First-principles data

r2SCAN predicts that monoclinic Al2O11Te4 (P2_1/c, No. 14) has a cell volume of 488.6 Å³, a number of formula units Z of 2 and a volume per atom of 14.37 Å³.
HSE06 gives K2CaSnO4 (P2/c) a cell volume (Z = 2) of 238.9 Å³ and a volume per atom of 14.93 Å³.
OFR2 gives Y6TaNbO14 (C2) a cell volume (44 atoms) of 576.7 Å³.
LDA gives tetragonal CdMgS2 (I4_1/amd, No. 141) a cell volume of 291.2 Å³ and a number of formula units Z of 4.
r2SCAN gives orthorhombic AsHf4Mg4Sb3 (Amm2, No. 38) a cell volume (24 atoms) of 534.6 Å³ and a volume per atom of 22.28 Å³.
rev-vdW-DF2 gives sulvanite Cu3S4V (P-43m, No. 215) a cell volume of 154.7 Å³ and a number of atoms in the cell of 8.
r²SCAN+rVV10 predicts that monoclinic Au2La6NS (P2_1/c, No. 14) has a cell volume (Z = 2) of 554.2 Å³.
HISS+SOC gives BaAgGa6 (P4/mmm) a cell volume (Z = 1) of 168.0 Å³.
PBE gives MgHg3Zn2S6 (P3m1) a cell volume (Z = 1) of 287.0 Å³.
rev-vdW-DF2 gives rhombohedral Sb4Te3 (R-3m, No. 166) a cell volume (hexagonal axes) of 678.7 Å³, a number of atoms in the cell of 21 and a volume per atom of 32.32 Å³.
r2SCAN predicts that orthorhombic AlN4Y3 (Cmcm, No. 63) has a cell volume (Z = 4) of 441.9 Å³ and a volume per atom of 13.81 Å³.
HSE06 predicts that NaCaBi (F-43m) has a cell volume (Z = 4) of 421.0 Å³.